NaMgAsO4 (I-4), under 5 GPa | r²SCAN | lowest zone-center optical phonon frequency (negative if imaginary): 152.4 1/cm | orientationally averaged electronic relative permittivity ε_r,∞: 2.434 | mean long-wavelength refractive index: 1.560 | refractive index difference n_e − n_o: -0.004
Pt5GaBi (P4/mmm), Pb substituting for Bi (Pb(Bi)), 1 in every 4 substituted | HSE06 | substitution energy E_sub: 0.0 eV
BaPdCuAl5 (Imm2) | r²SCAN | imaginary part of the dielectric constant due to interband transitions at 3 eV: 15 | imaginary part of the dielectric constant due to interband transitions at 5 eV: 5.0
La4Cu4O4Se3S (P4mm) | r²SCAN | max. polar LO freq.: 545 1/cm
CoAgCuAl5 (P3m1) | PBEsol+DMFT | max. long-lived d moment (PM state): 0.064 μB | maximum instantaneous local moment of a d shell: 1.296 μB | mass enhancement m*/m: 1.087
SnSi3Se8 (C2) | revTPSS (remark: doubtful: it includes the strain energy of another functional's geometry) | formation enthalpy: -0.4 eV/atom
ScInTe3 (Cmc2_1) | r2SCAN+rVV10 | layer exfoliation energy: 16.5 meV Å⁻²
Zr2CuGe (P4/mmm), keeping the Ti2CuGe lattice | N12 | DOS within ~0.2 eV of E_F: 0.611 states/eV per atom
Au3NbTe4 (P-43m), H interstitial (H(i)) | r2SCAN+rVV10 with HSE06 band edges | ZPL (e⁻ capture at q = +1): 1.10 eV | reorganisation energy λ for electron capture by a centre of charge +1: 0.46 eV | mean energy of the phonons coupled to electron capture by a center of charge +1: 33 meV | lower bound on the Huang–Rhys factor S for electron capture in charge state +1: 13.8 | classical barrier for electron capture by multiphonon emission at a center of charge +1: 0.23 eV | luminescence band maximum for radiative capture of an electron by the defect with charge +1: 0.64 eV
SrCaRh4 (F-43m) | r²SCAN | density of states at the Fermi energy: 1.21 per eV per atom
BaV2O6 (C2/m), neutral vanadium vacancy (Vac(V)), 27-atom host supercell | r²SCAN (remark: doubtful) | calculated largest spacing between adjacent energy levels near the Fermi level: 1.247 eV
full-Heusler Rh2HfIn | r²SCAN | Fermi-level DOS projected onto Rh 4d orbitals (per eV per Rh atom): 0.76 | Fermi-level DOS projected onto Hf 5d orbitals (per eV per Hf atom): 0.50 | Fermi-level DOS projected onto In 5s orbitals (per eV per In atom): 0.024 | Fermi-level DOS projected onto In 5p orbitals (per eV per In atom): 0.41
Pt4GaSi (P4/mmm) | r²SCAN | elastic modulus c11: 307 GPa | elastic modulus c12: 194 GPa | elastic modulus c13: 144 GPa | elastic modulus c33: 333 GPa | elastic modulus c44: 55.1 GPa | elastic modulus c66: 109 GPa
calcium carbonate (10-14) (R-3c) with a calcium(100) (Fm-3m) overlayer | r2SCAN+rVV10 (remark: this method failed a lab check: work of separation) | work of interfacial separation: 0.704 J m-2
Sb4TeSe5 (P2_1/m) | r2SCAN+rVV10 | D_calc: 5.87 g/cm^3 | signed distance to the hull of all other phases (positive above): 13 meV per atom | atomization energy per atom: 2.97 eV/atom
Cs2Rb4Zn2O5 (C2/m) | HSE06 | calculated E_g (direct): 3.09 eV | calculated E_gap with SO coupling: 2.99 eV
Hf5ZnSn3 (P6_3/mcm) | r²SCAN | Fermi-level DOS projected onto Hf 5d orbitals (per eV per Hf atom): 0.94 | Fermi-level DOS projected onto Zn 3d orbitals (per eV per Zn atom): 0.015 | Fermi-level DOS projected onto Sn 5s orbitals (per eV per Sn atom): 0.013 | Fermi-level DOS projected onto Sn 5p orbitals (per eV per Sn atom): 0.12
Y3CoC4 (P-1) | r²SCAN | plasma energy ħω_p: 2.89 eV | Fermi velocity v_F (rms): 4.40 ×10⁵ m/s | λ × ρ_0: 27.3 ×10⁻¹⁶ Ω m² | minimum plasma frequency: 2.06 eV | maximum plasma frequency: 3.93 eV | resistivity–mean free path product along the best axis: 16.1 ×10⁻¹⁶ Ω m²
Pb2CdNpO6 (P2_1/c) | r2SCAN shifted to the HSE06 gap | refractive index in the long-wavelength limit: 2.31 | high-frequency dielectric constant: 5.34 | n(589 nm): 2.40 | Δn (long-wavelength limit): 0.083 | birefringence at 589 nm: 0.092 | Abbe number: 20
NaCuC2 (P4/mmm) | r2SCAN shifted to the HSE06 gap | n(E ⊥ c) at 589 nm: 1.93 | refractive index n_c at 589 nm: 2.84
MgZn3Se4 (I-42m), Ni on Mg's site | HSE06 | acceptor ionization energy (-1/0): 2.05 eV | (-1/0) charge transition level below the CBM: 0.63 eV
Mg2Cd2HgTe5 (Imm2), (100)-plane biaxial strain: -1.6% | r²SCAN | lowest zone-center optical phonon frequency (negative if imaginary): 22.20 1/cm | orientationally averaged electronic relative permittivity ε_r,∞: 6.978 | mean long-wavelength refractive index: 2.642
ScCu6Zn6 (Immm) | r²SCAN | scandium electric field gradient (V_zz): 0.84 ×10²¹ V/m² | Sc quadrupolar asymmetry parameter η_Q: 0.14 | modulus of the scandium nuclear quadrupole coupling e²Qq/h: 4.45 MHz | highest Sc NQR frequency: 0.952 MHz
YAuGe (P63mc) | r²SCAN | average volume of yttrium atoms by Bader partitioning: 15.3 Å³ | average volume of gold atoms by Bader partitioning: 26.1 Å³ | average volume of germanium atoms by Bader partitioning: 21.3 Å³